Computed values

| Crystal | Space group | Theory | Formation enthalpy [eV atom⁻¹] |
|---|---|---|---|
| trigonal W3MoSi2C6 | P3m1, no. 156 | MACE-MPA-0 (machine-learned potential) | 0.3 |
| orthorhombic Nb2PSe10 | P21212, no. 18 | r2SCAN+rVV10 | -0.5 |
| Hf3TaCN3 | P4/mmm | hybrid DFT (HSE06) | -1.5 |
| tetragonal Sc-Ag-Zn compound Sc5Ag4Zn | P4/mmm, no. 123 | DFT (r2SCAN) | -0.3 |
| monoclinic C16H10HgN4S4 | C2, no. 5 | rVV10 | 0.0 |
| monoclinic AlGa2PO7 | Cm, no. 8 | r2SCAN+D4 | -2.5 |
| monoclinic CaPb2Sn3Se6 (calcium lead tin selenide) | C2/m, no. 12 | r2SCAN+rVV10 | -0.8 |
| tetragonal Rh-Au-Al compound Rh2AuAl3 | P4/mmm, no. 123 | DFT (r2SCAN) | -0.9 |